Computed values

At the r²SCAN+U+rVV10 level, the cobalt manganese oxide CoMnO₄ (P2/m, no. 10) shows a hole mass (at 10° from a) of 2.3 m_e, a hole mass (along b) of 3.1 m_e and a hole mass (at 10° from the normal to the ab plane) of 4.9 m_e.
According to r²SCAN+U, Mn₂P₄O₁₃ (C222₁, no. 20) has a hole mass (along a) of 2.4 m_e, a hole mass (along c) of 7.1 m_e and a hole mass (along b) of 24 m_e.
According to r²SCAN+rVV10, K₂SbBr₅ (C2, no. 5) has a hole mass (along b) of 0.88 m_e, a hole mass (along c) of 1.2 m_e and a hole mass (normal to the bc plane) of 48 m_e.
According to r²SCAN+rVV10, Ba₄AsS₂Br (P2/m, no. 10) has a hole mass (along b) of 0.31 m_e, a hole mass (at 2° from [101]) of 1.2 m_e and a hole mass (at 2° from [10−1]) of 7.4 m_e.
At the DFT (r2SCAN) level, the cesium rubidium technetium oxide CsRbTc₂O₈ (R3̄m, no. 166) shows a hole mass (in the ab plane) of 13 m_e and a hole mass (along c) of 4.2 m_e.
According to r²SCAN+U, the magnesium nickel chloride MgNiCl₄ (Imma, no. 74) has a hole mass (along a) of 0.66 m_e and a hole mass (along b) of 26 m_e.
At the r²SCAN+rVV10 level, C₁₂H₁₉N₃O₅ (C2, no. 5) shows a hole mass (along b) of 4.8 m_e and a hole mass (at 12° from the normal to the ab plane) of 31 m_e.
At the r²SCAN+U level, Sr₂MnO₃F (P4/nmm, no. 129) shows a hole mass (in the ab plane) of 5.3 m_e.
At the r²SCAN+U level, the magnesium manganese oxide Mg₂Mn₃O₈ (P6₃mc, no. 186) shows a hole mass (in the ab plane) of 5.2 m_e and a hole mass (along c) of 5.0 m_e.
According to r²SCAN+rVV10, CdInPSe (R3m) has a hole mass (in the ab plane) of 0.43 m_e and a hole mass (along c) of 1.1 m_e.
At the r²SCAN+rVV10 level, C₈H₁₆CuN₄O₂ (P1̄, no. 2) shows a hole mass (at 18° from b) of 22 m_e and a hole mass (at 18° from the normal to the bc plane) of 39 m_e.
At the DFT (r2SCAN) level, Rb₃Y(BO₃)₂ (P3̄m1, no. 164) shows a hole mass (in the ab plane) of 1.5 m_e.
According to DFT (r2SCAN), the strontium copper sulfide SrCu₂S₂ (Fddd, no. 70) has a hole mass (along b) of 0.57 m_e, a hole mass (along c) of 0.68 m_e and a hole mass (along a) of 0.70 m_e.
According to r²SCAN+rVV10, WMo₂Se₂S₄ (P3m1, no. 156) has a hole mass (in the ab plane) of 0.86 m_e and a hole mass (along c) of 1.4 m_e.
At the DFT (r2SCAN) level, the potassium thallium oxide KTlO₂ (R3̄m, no. 166) shows a hole mass (in the ab plane) of 1.5 m_e and a hole mass (along c) of 5.5 m_e.
According to DFT (r2SCAN), Tl(SO₄)(OH) (P1, no. 1) has a hole mass (at 12° from [1−10]) of 2.3 m_e, a hole mass (at 12° from the normal to the ab plane) of 6.7 m_e and a hole mass (at 6° from [110]) of 11 m_e.
According to DFT (r2SCAN), CsRbGeO₃ (C2/m, no. 12) has a hole mass (at 6° from [10−1]) of 9.2 m_e, a hole mass (at 17° from [101]) of 14 m_e and a hole mass (along b) of 31 m_e.
At the r²SCAN+U level, FrFe(CO₃)₂ (R3̄, no. 148) shows a hole mass (in the ab plane) of 3.6 m_e.
According to r²SCAN+rVV10, the rubidium palladium sulfide Rb₂PdS₂ (Immm, no. 71) has a hole mass (along a) of 0.74 m_e, a hole mass (along b) of 1.7 m_e and a hole mass (along c) of 15 m_e.
At the r²SCAN+rVV10 level, C₈H₁₂Cl₂O₄ (P2₁/c, no. 14) shows a hole mass (normal to the ab plane) of 15 m_e and a hole mass (along b) of 42 m_e.
At the r²SCAN+rVV10 level, C₁₇H₁₇N₃O₂ (Pc, no. 7) shows a hole mass (along b) of 2.7 m_e and a hole mass (at 11° from c) of 44 m_e.
At the r²SCAN+rVV10 level, BaLaAlS4 (P21/m) shows a hole mass (along b) of 0.28 m_e, a hole mass (at 7° from a) of 3.0 m_e and a hole mass (at 7° from the normal to the ab plane) of 9.6 m_e.
According to DFT (r2SCAN), BiSc2NbO8 (Cmmm) has a hole mass (along b) of 1.9 m_e, a hole mass (along a) of 2.0 m_e and a hole mass (along c) of 2.0 m_e.
At the r²SCAN+rVV10 level, the mercury cadmium telluride HgCd₃Te₄ (I4̄2m, no. 121) shows a hole mass (in the ab plane) of 0.55 m_e and a hole mass (along c) of 0.56 m_e.